Simulation summary

Q: What does r²SCAN give for CuCdAlTe3 [Cm]?
A: The e-ph coupling parameter for 0.1 doped holes per atom using the r²SCAN functional is 0.23, the Allen–Dynes log-average phonon frequency (0.1 holes/atom, r2SCAN) is 8.0 meV, the anisotropic Tc at a doping of 0.1 holes per atom (r2SCAN) is 0.0 K and the superconducting critical temperature Tc at a hole concentration of 0.1 per atom in r2SCAN is 0.0 K.